First-principles data

formula & space group & system & theory & remark & result \\
\hline
LiCm5S8 & #82 & - & r2SCAN & - & valence band effective density of states N_v at room temperature 1.2e+19 cm^-3; separation of the two highest valence bands in the VBM spin channel 0.23 eV; ΔE to VB top of opposite spin 0.18 eV \\
Cu3Ag3In2 & #166 & -1.5% biaxial strain in the (10-10) plane & PET-OMat-S (machine-learned potential) & - & strain energy E_s 2.557 meV atom⁻¹; mean in-plane stress σ_∥ (positive = tensile) -1.619 GPa \\
KSr3BiO6 & #167 & - & HSE06 & - & calculated E_g^dir 3.31 eV; calculated band gap in the presence of spin-orbit coupling 3.25 eV; calculated spin-orbit-corrected direct band-gap energy 3.33 eV \\
NaPrTe2 & #227 & substitutional Zr on the Pr site & r2SCAN+rVV10 with HSE06 band edges & further charges may be stable & E_ZPL (hole capture, initial charge 0) 1.36 eV; relaxation energy for hole capture in charge state 0 0.23 eV; mean phonon energy E_ph for capture of a hole by the 0 charge state 16 meV; Huang–Rhys factor (lower bound) for hole capture in the 0 charge state 14.1; classical energy barrier for hole capture by multiphonon emission at charge 0 1.42 eV; PL peak position for radiative hole capture by the 0 charge state 1.13 eV \\
Ag2HgSiSe2S2 & #5 & - & r2SCAN & signs depend on the cell's orientation & piezoelectric stress constant (e34) 0.33 C m⁻²; piezoelectric stress constant (e36) -0.51 C m⁻² \\
Ba3SrSi8O8N8 & #1 & - & r2SCAN shifted to the HSE06 gap & - & refractive index n for 589 nm light polarised at 6° to the c axis 1.82; n(589 nm, E nearly ⊥ ac) 1.85; principal refractive index at 589 nm (axis close to the bc-plane normal) 1.86 \\
Li2CuCo2O6 & C2/m & - & r2SCAN+U & - & volume 8.9 A^3/atom \\
Mg3ZnS4 & #215 & - & the study of doping limits (r2SCAN+rVV10, against HSE06's band edges) & - & n-type doping limit (E_CBM − E_F) 0.05 eV; p-type doping limit above the VBM 0.37 eV \\
Ni3Si2 & #63 & (010) surface, no spin & r2SCAN & - & vacuum work function 4.79 eV \\
Y2ScGe2 & #71 & - & r2SCAN & - & nearest-neighbour Ge–Ge distance 2.66 angstrom; d_NN(Sc–Ge) 2.73 angstrom; d_NN(Y–Ge) 3.08 angstrom \\
AcTe & #221 & - & r2SCAN & - & heat of formation -1.64 eV/atom \\
MgCd2ZnSe4 & #82 & substitutional F on the Se site & r2SCAN+rVV10 with HSE06 band edges & - & E_ZPL (hole capture, initial charge -1) 1.51 eV; relaxation energy for hole capture in charge state -1 0.53 eV; mean phonon energy E_ph for capture of a hole by the -1 charge state 19 meV; Huang–Rhys factor (lower bound) for hole capture in the -1 charge state 28.6; classical energy barrier for hole capture by multiphonon emission at charge -1 0.45 eV; PL peak position for radiative hole capture by the -1 charge state 0.98 eV \\
Ba2CeYTi2N6 & #4 & - & r2SCAN & - & volume 17.0 A^3/atom \\
CsKCd2SPo2 & #8 & +3.6% biaxial strain in the (001) plane & HSE06 & - & calculated smallest direct gap 1.574 eV; strain energy E_s 8.563 meV atom⁻¹; mean in-plane stress σ_∥ (positive = tensile) 0.965 GPa \\
In2AlGaTe4 & #121 & - & PBEsol & - & heat of formation -0.30 eV/atom \\
K2CdPb & #63 & - & HSE06 with spin–orbit coupling & - & undoped Seebeck coefficient at room temperature in the density-of-states scattering model -496 μV K⁻¹; undoped Seebeck coefficient at 600 K in the density-of-states scattering model -302 μV K⁻¹; undoped Seebeck coefficient at 900 K in the density-of-states scattering model -234 μV K⁻¹ \\
Ba3Al3N5 & #2 & - & the study of doping limits (r2SCAN, against HSE06's band edges) & - & n-type doping limit (E_CBM − E_F) 0.35 eV; p-type doping limit above the VBM 0.60 eV; lower of the two doping limits, each measured into the gap from its band edge 0.35 eV \\
amorphous indium-gallium-zinc-oxygen (14.3 at.% In, 14.3 at.% Ga, 14.3 at.% Zn and 57.1 at.% O) & - & substitutional B on the Ga site, mean over sites, Fermi level at the valence band's top, against α-rhombohedral B and α-Ga & r2SCAN & the same calculation in HSE06 failed its lab check; a learned potential made the glass & defect formation energy E_f in the +1 charge state -0.99 eV; defect formation energy E_f in the 0 charge state -1.06 eV \\
YNbO3 & #139 & - & r2SCAN & - & net spin moment 0.00 μ_B/atom \\
Pd4SnSe8 & F-43m & - & r2SCAN & - & density of states at the Fermi level with spin-orbit coupling 0.76 per eV per atom \\
NiNb4S8 & #194 & (10-10) surface, terminated by 2 Nb over 4 S & r2SCAN & - & shift of the outer Nb atoms toward the vacuum, relative to the slab midplane -0.30 angstrom \\
Zr3Ni2PdAl3 & P-62m & - & r2SCAN & - & DOS at E_F 0.41 per eV per atom \\
Au3Sn2 & P-3m1 & - & r2SCAN & - & color coordinate L* 90; redness (a*) 1; b* coordinate in CIELAB colour space 0.00; C*_ab 1 \\
Mn2NiPt9 & #164 & +2.4% biaxial strain in the (0001) plane, other dimensions held & PBEsol & - & frequency of the lowest Γ-point optical mode (negative values denote imaginary frequencies) 71.19 cm-1 \\